formula; space group; theory; result
Ca2AlCrO5; Ima2; r2SCAN+U; "shear modulus 83.1 GPa; Young's modulus (Y) 210 GPa; negative ratio of transverse to axial strain 0.26; ρ 3.75 g/cm3; bulk modulus 148 GPa; Ranganathan–Ostoja-Starzewski anisotropy index 0.07"
CuFe2Rh3S8; R3m; r²SCAN; "shear modulus 46.4 GPa; Young's modulus (Y) 121 GPa; negative ratio of transverse to axial strain 0.31; ρ 5.15 g/cm3; bulk modulus 105 GPa; Ranganathan–Ostoja-Starzewski anisotropy index 0.04"
La5Bi2O12; C2/m; r²SCAN; "shear modulus 47 GPa; Young's modulus (Y) 124 GPa"
CaAsI; P21/m; r²SCAN; "shear modulus 16 GPa; Young's modulus (Y) 37 GPa"
Pt5GeSb; P4/mmm; r²SCAN; "shear modulus 24.6 GPa; Young's modulus (Y) 71.0 GPa; negative ratio of transverse to axial strain 0.44; ρ 16.7 g/cm3; bulk modulus 202 GPa; Ranganathan–Ostoja-Starzewski anisotropy index 9.3"
PbMg2Cl6; P-31m; r²SCAN; "shear modulus 7 GPa; Young's modulus (Y) 18 GPa"
Ba13Sr3; Amm2; r²SCAN; "shear modulus 6.2 GPa; Young's modulus (Y) 15.2 GPa; negative ratio of transverse to axial strain 0.22; ρ 3.27 g/cm3; bulk modulus 9.1 GPa; Ranganathan–Ostoja-Starzewski anisotropy index 0.29"
BaNiSi3; Cmcm; r²SCAN; "shear modulus 51.7 GPa; Young's modulus (Y) 127 GPa; negative ratio of transverse to axial strain 0.23; ρ 5.00 g/cm3; bulk modulus 79.0 GPa; Ranganathan–Ostoja-Starzewski anisotropy index 0.67"